First-principles data

Task: estimate the r²SCAN result for the Mg-Ag-Zn compound Mg$_{17}$AgZn$_{11}$ (Cm, #8).
Answer: distance to the convex hull 34 meV/atom, crystal binding energy relative to isolated atoms 1.74 eV/atom, total density of states (TDOS) at E$_{F}$ 0.31 per eV per atom, Sommerfeld constant without mass enhancement 21.5 mJ/(mol K²) and density 3.89 g/cc

Q: What does r2SCAN+U+rVV10 give for MoBr$_{3}$Cl (C2/m, #12)?
A: The distance to the convex hull is 103 meV/atom, the total density of states (TDOS) at E$_{F}$ is 0.35 per eV per atom, the Sommerfeld constant without mass enhancement is 4.15 mJ/(mol K²) and the density is 4.41 g/cc.

Task: estimate the r²SCAN result for Ta2NbRuPt2 (Pmma).
Answer: distance to the convex hull 109 meV/atom, crystal binding energy relative to isolated atoms 7.17 eV/atom, total density of states (TDOS) at E$_{F}$ 0.68 per eV per atom, Sommerfeld constant without mass enhancement 9.66 mJ/(mol K²), density 16.21 g/cc and formation energy with SOC -0.508 eV/atom

Task: estimate the r2SCAN+rVV10 result for the La-Y-Bi compound LaYBi$_{2}$ (R$\bar{3}$m, #166).
Answer: distance to the convex hull 5 meV/atom, crystal binding energy relative to isolated atoms 4.63 eV/atom, total density of states (TDOS) at E$_{F}$ 0.11 per eV per atom, Sommerfeld constant without mass enhancement 1.00 mJ/(mol K²), density 7.96 g/cc and formation energy with SOC -1.205 eV/atom

Q: What does r²SCAN give for scandium nickel silicide (Sc$_{3}$Ni$_{2}$Si$_{4}$) (C2/m, #12)?
A: The distance to the convex hull is 24 meV/atom, the crystal binding energy relative to isolated atoms is 5.29 eV/atom, the total density of states (TDOS) at E$_{F}$ is 0.39 per eV per atom, the Sommerfeld constant without mass enhancement is 8.19 mJ/(mol K²) and the density is 4.35 g/cc.

Task: estimate the r²SCAN result for Y$_{2}$Ni$_{4}$GeP$_{3}$ (P$\bar{4}$m2, #115).
Answer: distance to the convex hull 41 meV/atom, crystal binding energy relative to isolated atoms 5.07 eV/atom, total density of states (TDOS) at E$_{F}$ 0.45 per eV per atom, Sommerfeld constant without mass enhancement 10.6 mJ/(mol K²) and density 6.64 g/cc

Q: What does r²SCAN give for Ti$_{4}$CAs$_{2}$P (P$\bar{3}$m1, #164)?
A: The distance to the convex hull is 61 meV/atom, the crystal binding energy relative to isolated atoms is 5.50 eV/atom, the total density of states (TDOS) at E$_{F}$ is 0.50 per eV per atom, the Sommerfeld constant without mass enhancement is 9.44 mJ/(mol K²) and the density is 5.42 g/cc.

Task: estimate the r²SCAN result for calcium tungsten boride (CaWB$_{4}$) (P6/mmm, #191).
Answer: distance to the convex hull 83 meV/atom, crystal binding energy relative to isolated atoms 6.15 eV/atom, total density of states (TDOS) at E$_{F}$ 0.17 per eV per atom, Sommerfeld constant without mass enhancement 2.40 mJ/(mol K²), density 7.41 g/cc and formation energy with SOC -0.335 eV/atom

Task: estimate the r²SCAN result for Y2Cd3Pb3 (Pmmm).
Answer: distance to the convex hull 8 meV/atom, crystal binding energy relative to isolated atoms 2.88 eV/atom, total density of states (TDOS) at E$_{F}$ 0.43 per eV per atom, Sommerfeld constant without mass enhancement 8.08 mJ/(mol K²), density 9.19 g/cc and formation energy with SOC -0.398 eV/atom

Task: estimate the r²SCAN result for ScNi3Ga2 (P6/mmm).
Answer: distance to the convex hull 53 meV/atom, crystal binding energy relative to isolated atoms 4.45 eV/atom, total density of states (TDOS) at E$_{F}$ 0.48 per eV per atom, Sommerfeld constant without mass enhancement 6.78 mJ/(mol K²) and density 7.22 g/cc

Task: estimate the r²SCAN result for Sc11Pd4Zn9 (Cmmm).
Answer: distance to the convex hull 19 meV/atom, crystal binding energy relative to isolated atoms 3.64 eV/atom, total density of states (TDOS) at E$_{F}$ 0.64 per eV per atom, Sommerfeld constant without mass enhancement 36.2 mJ/(mol K²) and density 5.72 g/cc

Q: What does r²SCAN give for rubidium lanthanum zinc fluoride (Rb$_{2}$LaZn$_{3}$F$_{12}$) (R$\bar{3}$m, #166)?
A: The distance to the convex hull is 47 meV/atom, the crystal binding energy relative to isolated atoms is 4.10 eV/atom, the total density of states (TDOS) at E$_{F}$ is 0.41 per eV per atom, the Sommerfeld constant without mass enhancement is 17.5 mJ/(mol K²) and the density is 4.47 g/cc.

Task: estimate the r²SCAN result for BiZrSi2O8 (I-4m2).
Answer: distance to the convex hull 101 meV/atom, crystal binding energy relative to isolated atoms 6.00 eV/atom, total density of states (TDOS) at E$_{F}$ 0.21 per eV per atom, Sommerfeld constant without mass enhancement 5.8 mJ/(mol K²), density 5.76 g/cc and formation energy with SOC -2.616 eV/atom

Task: estimate the r²SCAN result for the Hf-Pd-Zn compound Hf$_{3}$Pd$_{2}$Zn$_{3}$ (P$\bar{6}$2m, #189).
Answer: distance to the convex hull 107 meV/atom, crystal binding energy relative to isolated atoms 4.36 eV/atom, total density of states (TDOS) at E$_{F}$ 0.71 per eV per atom, Sommerfeld constant without mass enhancement 13.36 mJ/(mol K²), density 11.01 g/cc and formation energy with SOC -0.394 eV/atom

Q: What does r²SCAN give for the Nb-Ru-In compound Nb$_{2}$Ru$_{3}$In (P4/mmm, #123)?
A: The distance to the convex hull is 45 meV/atom, the crystal binding energy relative to isolated atoms is 5.99 eV/atom, the total density of states (TDOS) at E$_{F}$ is 0.64 per eV per atom, the Sommerfeld constant without mass enhancement is 9.00 mJ/(mol K²) and the density is 10.42 g/cc.

Task: estimate the r²SCAN result for IrPt6Cu (I4/mmm).
Answer: distance to the convex hull 60 meV/atom, crystal binding energy relative to isolated atoms 5.66 eV/atom, total density of states (TDOS) at E$_{F}$ 0.96 per eV per atom, Sommerfeld constant without mass enhancement 18.16 mJ/(mol K²), density 20.09 g/cc and formation energy with SOC -0.014 eV/atom

Q: What does r2SCAN+rVV10 give for rubidium protactinium plutonium telluride (Rb$_{3}$PaPu$_{2}$Te$_{6}$) (C2/m, #12)?
A: The distance to the convex hull is 0.0 meV/atom, the crystal binding energy relative to isolated atoms is 4.03 eV/atom, the total density of states (TDOS) at E$_{F}$ is 0.90 per eV per atom, the Sommerfeld constant without mass enhancement is 25.3 mJ/(mol K²), the density is 6.22 g/cc and the formation energy with SOC is -1.347 eV/atom.

Task: estimate the r²SCAN result for calcium tin germanide (CaSnGe) (Cmcm, #63).
Answer: distance to the convex hull 104 meV/atom, crystal binding energy relative to isolated atoms 3.52 eV/atom, total density of states (TDOS) at E$_{F}$ 0.41 per eV per atom, Sommerfeld constant without mass enhancement 2.91 mJ/(mol K²), density 5.02 g/cc and formation energy with SOC -0.450 eV/atom

Task: estimate the r²SCAN result for potassium manganese iridium oxide (KMnIrO$_{6}$) (P312, #149).
Answer: distance to the convex hull 75 meV/atom, crystal binding energy relative to isolated atoms 4.44 eV/atom, total density of states (TDOS) at E$_{F}$ 0.23 per eV per atom, Sommerfeld constant without mass enhancement 4.95 mJ/(mol K²), density 4.84 g/cc and formation energy with SOC -1.311 eV/atom

Q: What does r²SCAN give for Ca3ScMg4 (P4/mmm)?
A: The distance to the convex hull is 44 meV/atom, the crystal binding energy relative to isolated atoms is 2.19 eV/atom, the total density of states (TDOS) at E$_{F}$ is 0.78 per eV per atom, the Sommerfeld constant without mass enhancement is 14.64 mJ/(mol K²) and the density is 1.87 g/cc.

Q: What does r²SCAN give for the Yb-Mn compound Yb$_{6}$Mn$_{23}$ (Fm$\bar{3}$m, #225)?
A: The distance to the convex hull is 0.0 meV/atom, the crystal binding energy relative to isolated atoms is 3.05 eV/atom, the total density of states (TDOS) at E$_{F}$ is 0.84 per eV per atom, the Sommerfeld constant without mass enhancement is 57.7 mJ/(mol K²), the density is 7.42 g/cc and the formation energy with SOC is -0.084 eV/atom.

Q: What does r²SCAN give for scandium iron cobalt antimonide (ScFeCo$_{2}$Sb$_{2}$) (Pmn2$_{1}$, #31)?
A: The distance to the convex hull is 165 meV/atom, the crystal binding energy relative to isolated atoms is 4.19 eV/atom, the total density of states (TDOS) at E$_{F}$ is 0.27 per eV per atom, the Sommerfeld constant without mass enhancement is 3.90 mJ/(mol K²), the density is 7.41 g/cc and the formation energy with SOC is -0.311 eV/atom.

Q: What does r²SCAN give for the Eu-Rh-Ga compound Eu$_{2}$Rh$_{3}$Ga$_{9}$ (Cmcm, #63)?
A: The distance to the convex hull is 0.0 meV/atom, the crystal binding energy relative to isolated atoms is 3.99 eV/atom, the total density of states (TDOS) at E$_{F}$ is 0.53 per eV per atom, the Sommerfeld constant without mass enhancement is 17.5 mJ/(mol K²) and the density is 8.62 g/cc.

Task: estimate the r2SCAN+rVV10 result for lanthanum cobalt silicide (La$_{2}$CoSi) (R3m, #160).
Answer: distance to the convex hull 75 meV/atom, crystal binding energy relative to isolated atoms 4.98 eV/atom, total density of states (TDOS) at E$_{F}$ 0.75 per eV per atom, Sommerfeld constant without mass enhancement 7.08 mJ/(mol K²) and density 5.62 g/cc